formula  space group  method  K_0 [GPa]
Ti4MnN2  Cmcm  r²SCAN  174